{"compound": "Ga5N2P3", "space_group": "Imm2", "method": "PBEsol", "unit cell volume [Å³]": 323.2, "number of atoms in the cell": 20, "volume per atom [Å³]": 16.16}